First-principles data

CsRb2KI4 (Cmmm) was studied in PET-MAD-S 1.6 (machine-learned potential), where its volume of the unit cell equals 812.4 Å³ and its number of formula units Z equals 2.
VB (Fm-3m) was studied in r²SCAN, where its volume of the unit cell (Z = 4) equals 77.78 Å³.
Within MACE-MPA-0 (machine-learned potential), Rh3Ni7 (C2/m) is found to have a volume of the unit cell of 241.4 Å³ and a number of formula units Z of 2.
CaAg2Te2 (P-3m1) was studied in r²SCAN, where its volume of the unit cell (Z = 1) equals 138.1 Å³.
Within GGA-PBEsol, CrMnP2 (Pmn21) is found to have a volume of the unit cell of 91.93 Å³ and a number of formula units Z of 2.
Within r²SCAN, B2 NiSi (Pm-3m) is found to have a volume of the unit cell (2 atoms) of 21.92 Å³ and a volume per atom of 10.96 Å³.
Within LDA, MgGeO2 (I4mm) is found to have a volume of the unit cell (Z = 2) of 114.1 Å³ and a volume per atom of 14.26 Å³.
Within r²SCAN, SnGePb6 (P-42m) is found to have a volume of the unit cell of 308.3 Å³ and a number of formula units Z of 1.